First-principles data

Crystal  Case  Theory  (11-20) out-of-plane strain [%]
D019 Ni3In  (11-20) biaxial strain, ε = +4.5%  r2SCAN  -3.348